{"formula": "PbZrBa₂O₆", "sg": "Fm3̄m, #225", "case": "ε_[111] = -0.5%, uniaxial", "xc": "r2SCAN", "lowest ω_opt(Γ) (< 0 if imaginary) [cm-1]": -81.14, "average high-frequency dielectric constant": 4.724, "n∞ (orientational average)": 2.174, "linear birefringence (e-ray index minus o-ray index)": -0.005}
{"formula": "BaAg2Si2", "sg": "I4/mmm", "xc": "LDA", "lowest ω_opt(Γ) (< 0 if imaginary) [cm-1]": 74.81}
{"formula": "AlGa₅InP₇", "sg": "R3m, #160", "case": "at the lattice parameters of InGa₅AlAs₇", "xc": "PET-MAD-S 1.6 (machine-learned potential)", "lowest ω_opt(Γ) (< 0 if imaginary) [cm-1]": 40.02}
{"formula": "Rh₂HfSc₂", "sg": "P3̄m1, #164", "xc": "r2SCAN", "lowest ω_opt(Γ) (< 0 if imaginary) [cm-1]": 127.5}
{"formula": "HfSe₂", "sg": "I4̄2d, #122", "xc": "PBEsol", "lowest ω_opt(Γ) (< 0 if imaginary) [cm-1]": 49.62, "average high-frequency dielectric constant": 6.286, "n∞ (orientational average)": 2.507, "linear birefringence (e-ray index minus o-ray index)": 0.093, "expt.": "HfSe2 (P-3m1): electronic permittivity = 8.05 (in the basal plane, infrared reflectivity), refractive index = 2.84"}
{"formula": "Ir₅Cr", "sg": "P6̄2m, #189", "xc": "SevenNet-l3i5 (machine-learned potential)", "lowest ω_opt(Γ) (< 0 if imaginary) [cm-1]": 97.11}
{"formula": "CdV₂Cl₆", "sg": "C2/m, #12", "xc": "HSE06+D3(BJ)", "remark": "not the ground state", "lowest ω_opt(Γ) (< 0 if imaginary) [cm-1]": 49.35}
{"formula": "SnCo₂Ge₂", "sg": "P3̄m1, #164", "xc": "PBEsol", "lowest ω_opt(Γ) (< 0 if imaginary) [cm-1]": 52.94}
{"formula": "NbAlO₄", "sg": "I4₁md, #109", "xc": "r2SCAN", "lowest ω_opt(Γ) (< 0 if imaginary) [cm-1]": 76.29}
{"formula": "ZnAg₂GeSe₂Te₂", "sg": "C2, #5", "xc": "r2SCAN", "lowest ω_opt(Γ) (< 0 if imaginary) [cm-1]": 35.05}
{"formula": "HgCu₂Cl₂Br₂", "sg": "C2, #5", "xc": "r2SCAN", "lowest ω_opt(Γ) (< 0 if imaginary) [cm-1]": 27.78}
{"formula": "AgO₂F₆", "sg": "P1̄, #2", "case": "at a pressure of 1 GPa", "xc": "rVV10", "lowest ω_opt(Γ) (< 0 if imaginary) [cm-1]": 86.23}
{"formula": "Sc2SrSnO6", "sg": "R3", "case": "on the lattice of Sc2CaSnO6", "xc": "PBEsol", "lowest ω_opt(Γ) (< 0 if imaginary) [cm-1]": 123.2, "average high-frequency dielectric constant": 4.487, "n∞ (orientational average)": 2.118, "linear birefringence (e-ray index minus o-ray index)": -0.066}
{"formula": "PtCaGe", "sg": "P6₃/mmc, #194", "xc": "MACE-MPA-0 (machine-learned potential)", "lowest ω_opt(Γ) (< 0 if imaginary) [cm-1]": 56.98}
{"formula": "AlNi₃Mn₂S₈", "sg": "R3̄m, #166", "xc": "PET-OMat-S (machine-learned potential)", "lowest ω_opt(Γ) (< 0 if imaginary) [cm-1]": 123.5}
{"formula": "ZrMgF₆", "sg": "R3̄, #148", "xc": "PBEsol", "lowest ω_opt(Γ) (< 0 if imaginary) [cm-1]": 25.82}
{"formula": "PdHf", "sg": "P4/nmm, #129", "xc": "MACE-MPA-0 (machine-learned potential)", "lowest ω_opt(Γ) (< 0 if imaginary) [cm-1]": 98.64}
{"formula": "Pd₅Mo", "sg": "Cmmm, #65", "xc": "MACE-MPA-0 (machine-learned potential)", "lowest ω_opt(Γ) (< 0 if imaginary) [cm-1]": 102.5}
{"formula": "Nb2Hf2GeSi", "sg": "P4mm", "case": "on the lattice of Nb2Ti2GeSi", "xc": "HSE06", "lowest ω_opt(Γ) (< 0 if imaginary) [cm-1]": 109.0}
{"formula": "In4TeSe2S", "sg": "Cm", "case": "-4.5% biaxial strain in the (100) plane, other dimensions held", "xc": "rVV10", "lowest ω_opt(Γ) (< 0 if imaginary) [cm-1]": 37.07}
{"formula": "GaAcF₆", "sg": "R3̄m, #166", "case": "at a pressure of 4 GPa", "xc": "PBEsol", "lowest ω_opt(Γ) (< 0 if imaginary) [cm-1]": -76.78}
{"formula": "Ti₂As", "sg": "P4/nmm, #129", "xc": "MACE-MPA-0 (machine-learned potential)", "lowest ω_opt(Γ) (< 0 if imaginary) [cm-1]": 121.7}
{"formula": "RuMnNb₂", "sg": "Fm3̄m, #225", "xc": "r2SCAN", "lowest ω_opt(Γ) (< 0 if imaginary) [cm-1]": 183.4}
{"formula": "NbRu2CN2", "sg": "Amm2", "xc": "PBEsol", "lowest ω_opt(Γ) (< 0 if imaginary) [cm-1]": -328.2}
{"formula": "PbZnAg₂Se₄", "sg": "I4̄2m, #121", "case": "at a pressure of 3 GPa", "xc": "PBEsol", "lowest ω_opt(Γ) (< 0 if imaginary) [cm-1]": 24.67}
{"formula": "H₂Sb₂ZrO₆", "sg": "P3̄m1, #164", "xc": "SevenNet-l3i5+D3(BJ) (machine-learned potential)", "lowest ω_opt(Γ) (< 0 if imaginary) [cm-1]": -98.52}
{"formula": "CrP", "sg": "Cmcm, #63", "xc": "HSE06", "lowest ω_opt(Γ) (< 0 if imaginary) [cm-1]": 129.5}
{"formula": "Sn₃ZrS₇Se", "sg": "P3m1, #156", "xc": "rVV10", "lowest ω_opt(Γ) (< 0 if imaginary) [cm-1]": 18.53}
{"formula": "CuCNSe", "sg": "P6₃mc, #186", "xc": "PBEsol", "lowest ω_opt(Γ) (< 0 if imaginary) [cm-1]": 21.00, "average κL at 300 K [W/mK]": 3.813, "300 K lattice thermal conductivity (LTC) transverse to the c axis [W/mK]": 3.024, "c-axis lattice thermal conductivity at 300 K [W/mK]": 5.391, "average lattice thermal conductivity of the isotopically pure crystal at 300 K [W/mK]": 3.833}
{"formula": "MoNb₄", "sg": "I4/m, #87", "xc": "PET-OMAD-S (machine-learned potential)", "lowest ω_opt(Γ) (< 0 if imaginary) [cm-1]": 135.7}
{"formula": "SnHf₂S₂Se₄", "sg": "P3m1, #156", "case": "under biaxial strain of -1.5% in the (0001) plane", "xc": "rVV10", "lowest ω_opt(Γ) (< 0 if imaginary) [cm-1]": 17.65}
{"formula": "HfNbSi2C4", "sg": "P3m1", "case": "-1.5% biaxial strain in the (0001) plane", "xc": "PBEsol", "lowest ω_opt(Γ) (< 0 if imaginary) [cm-1]": 28.99}